Computed values

[PET-OMAD-S (machine-learned potential)] α-boron (B) in R-3m: lowest optical phonon at the zone centre (negative if imaginary) = 511.1 cm⁻¹, mean linear thermal expansion coefficient at 300 K = 2.912 10⁻⁶/K, thermal expansion coefficient across the c axis at 300 K = 1.433 10⁻⁶/K, thermal expansion coefficient along the c axis at 300 K = 5.871 10⁻⁶/K, mean Grüneisen parameter at 300 K = 0.666, heat capacity at constant pressure at 300 K = 11.02 J/(mol K); vs lab value: B (phase not stated): heat capacity 2.65 cal/(mol K) (298 K, crystalline); B (β, R-3m): linear thermal expansion coefficient 5 10⁻⁶/K (273 to 373 K), Grüneisen parameter 1 (high-temperature limit, thermal expansion data)
[r²SCAN] Zn5Eu in P6/mmm: energy above hull = 0.0 meV/atom, cohesive energy = 1.88 eV/atom, states at Fermi level = 0.43 per eV per atom, unenhanced Sommerfeld coefficient = 6.06 mJ/(mol K²), density = 7.58 g/cm³
[PBEsol+DMFT] ordered Zr0.25Ti0.75N in I4/mmm, (1 0 0) facet, 4.3-Å-thick slab: electronic heat capacity coefficient γ = 1.892 mJ/(mol K²)
[PBEsol+DMFT] Ni5Co6Ir in Cmmm: electronic heat capacity coefficient γ = 230.4 mJ/(mol K²)
[PBEsol+DMFT] Co10VNb in C2/m: electronic heat capacity coefficient γ = 96.90 mJ/(mol K²)
[r²SCAN] La(CN2)Br in P21/m: vibrational entropy (50 K) = 12.0 J/(mol K), vibrational entropy (100 K) = 40.0 J/(mol K), vibrational entropy (200 K) = 88.0 J/(mol K), vibrational entropy (298 K) = 123.0 J/(mol K), vibrational entropy (600 K) = 194.0 J/(mol K), vibrational entropy (1000 K) = 252.0 J/(mol K)
[PBEsol+DMFT] AlNiFeTi in F-43m, +1.5% isotropic strain within the (001) plane: electronic heat capacity coefficient γ = 13.152 mJ/(mol K²)
[PET-MAD, harmonic, on a structure that the potential relaxed and DFT didn't] ZrRhCoTe6 in Cm: ratio of the lowest phonon gap's upper edge to its lower (1 if there is no gap) by a learned potential = 1.07, zero-point energy by a learned potential = 24.3 meV per atom, vibrational entropy at 298 K by a learned potential = 360.9 J/(mol K)
[r²SCAN] ZnAg3Mg4Sr2 in P-4m2: energy above hull = 66 meV/atom, cohesive energy = 2.21 eV/atom, states at Fermi level = 0.51 per eV per atom, unenhanced Sommerfeld coefficient = 11.9 mJ/(mol K²), density = 4.40 g/cm³
[PBEsol+DMFT] Al2NiCo in Cm: electronic heat capacity coefficient γ = 5.940 mJ/(mol K²)
[r2SCAN, harmonic] Ho4As3S in I4/mmm: ratio of the lowest phonon gap's upper edge to its lower (1 if there is no gap) by r2SCAN = 1.13, zero-point energy by r2SCAN = 27.6 meV per atom, vibrational entropy at 298 K by r2SCAN = 289.6 J/(mol K)
[r²SCAN] Cu2Pd8Si in C2/m: energy above hull = 58 meV/atom, cohesive energy = 4.33 eV/atom, states at Fermi level = 0.50 per eV per atom, unenhanced Sommerfeld coefficient = 12.9 mJ/(mol K²), density = 10.52 g/cm³